First-principles data

rSCAN gives Al2Mg3Se6 (R3) a unit cell volume (hexagonal axes) of 869.9 Å³ and a number of formula units Z of 3.